Q: What does phonons alone in PBEsol, at 300 K give for Zr5AlSi2N (space group C2/c)?
A: The electron λ_mfp(300 K) is 3.0 nm.